Hf2Pd9Sn [P4/mmm, #123] by r2SCAN meta-GGA => plasma frequency 2.28 eV, rms Fermi velocity 4.25 ×10⁵ m/s, resistivity times mean free path 44.9 ×10⁻¹⁶ Ω m², lowest plasma frequency 1.38 eV, highest plasma frequency 2.62 eV, resistivity times mean free path along best axis 35.0 ×10⁻¹⁶ Ω m²
ZrN2O5 [P-1] by HSE06+D3 => calculated least direct gap 4.47 eV, density 3.19 g/cm³